Computed values

DFT (PBEsol) run on BSc₃Sn (Pm3̄m, no. 221) finished: 300 K nanowire resistivity for a square cross section 8 nm on a side = 118.4 μΩ·cm